Calculated properties

compound & space group & functional & intraband plasma frequency [eV] & Fermi-surface rms average of v$_F$ [×10⁵ m/s] & bulk resistivity × electron mean free path [×10⁻¹⁶ Ω m²] & lowest plasma frequency ω$_p$ [eV] & highest plasma frequency ω$_p$ in any direction [eV] & ρλ product along the best axis [×10⁻¹⁶ Ω m²] \\
\hline
Ag$_2$InS$_3$ & Cc & DFT-r2SCAN & 2.29 & 2.93 & 29.7 & 1.93 & 2.75 & 20.3 \\
Sr2AgZn3 & Imm2 & DFT-r2SCAN & 4.73 & 5.42 & 13.8 & 3.96 & 5.64 & 10.9 \\
Cu3CrTe2S2 & Cmm2 & DFT-r2SCAN & 1.56 & 2.85 & 58.8 & 1.36 & 1.81 & 41.4 \\
Ti$_3$Fe$_4$Ge$_2$Si$_2$ & Immm & DFT-r2SCAN & 2.14 & 2.72 & 31.4 & 1.27 & 2.58 & 24.1 \\
Sc$_4$TeSe$_3$ & Pmmm & DFT-r2SCAN & 4.44 & 5.11 & 13.8 & 3.58 & 5.22 & 10.6 \\
Ba$_3$Rh$_2$Ga$_9$ & Immm & DFT-r2SCAN & 2.83 & 4.43 & 29.0 & 1.92 & 3.65 & 19.0 \\
Pd$_7$GeAs$_2$ & I4/mmm & DFT-r2SCAN & 3.84 & 5.34 & 19.6 & 3.73 & 3.89 & 18.8 \\
SrPd$_4$Si$_2$ & P4$_2$/mnm & DFT-r2SCAN & 4.28 & 4.70 & 14.0 & 3.77 & 5.16 & 11.9 \\
Ti8FeCu3 & P4/mmm & DFT-r2SCAN & 3.31 & 3.32 & 16.0 & 2.30 & 3.71 & 12.3 \\
AgZn$_2$ & Cmcm & DFT-r2SCAN & 8.40 & 13.3 & 9.46 & 7.59 & 8.81 & 8.82 \\
Cr2HfS4 & C2/m & DFT-r2SCAN & 2.69 & 3.62 & 26.9 & 1.61 & 3.46 & 17.9 \\
Sc$_3$Ir$_2$Ga$_9$ & Immm & DFT-r2SCAN & 2.96 & 4.68 & 29.4 & 2.77 & 3.26 & 28.3 \\
Rh$_4$PdPt$_4$ & I4/mmm & DFT-r2SCAN & 6.08 & 4.03 & 6.48 & 5.96 & 6.31 & 6.03 \\
Y$_5$NiPb$_3$ & P6$_3$/mcm & DFT-r2SCAN & 2.08 & 2.31 & 29.6 & 1.62 & 2.77 & 19.2 \\
La$_3$CTe & Pnma & r²SCAN+rVV10 & 1.28 & 2.07 & 68.6 & 0.92 & 1.44 & 54.4 \\
V3Cr2B6 & Cmmm & DFT-r2SCAN & 4.15 & 3.32 & 10.5 & 3.50 & 4.50 & 9.01 \\